Computed values

At the MACE-MPA-0+D3(BJ) (machine-learned potential) level, alpha-magnesium bismuthide shows a volume of the unit cell of 137.5 Å³ and a number of formula units Z of 1.

At the r2SCAN level, Ca4AsPO (No. 107) shows a volume of the unit cell (14 atoms) of 309.9 Å³.

According to AM05+SOC, RuPtAl2 (No. 123) has a volume of the unit cell (4 atoms) of 53.88 Å³.

According to r2SCAN, Y2PdCu (No. 123) has a volume of the unit cell (4 atoms) of 84.40 Å³ and a volume per atom of 21.10 Å³.

At the r²SCAN+rVV10 level, YCF7 (No. 4) shows a volume of the unit cell (36 atoms) of 470.9 Å³ and a volume per atom of 13.08 Å³.

According to PBEsol, gamma-tungsten(VI) oxide has a volume of the unit cell (Z = 8) of 439.8 Å³ and a volume per atom of 13.74 Å³.

At the r2SCAN level, Ca2ScSbO6 (No. 12) shows a volume of the unit cell of 245.6 Å³ and a number of formula units Z of 2.

According to PBEsol, ScOF (R-3m) has a volume of the unit cell (hexagonal axes) of 192.7 Å³, a number of atoms in the cell of 18 and a volume per atom of 10.70 Å³.